DFT results

1. La₇Rh₁₇P₁₂ [C2/m]: DFT-r2SCAN energy above hull 0.0 meV/atom, cohesive energy 5.68 eV/atom, states at Fermi level 0.40 per eV per atom, unenhanced Sommerfeld coefficient 34.2 mJ/(mol K²), density 8.51 g/cm³
2. BaAlGe [P6̄m2]: r²SCAN+rVV10, harmonic ratio of the lowest phonon gap's upper edge to its lower (1 if there is no gap) by r2SCAN 1.57, zero-point energy by r2SCAN 27.6 meV per atom, vibrational entropy at 298 K by r2SCAN 118.5 J/(mol K)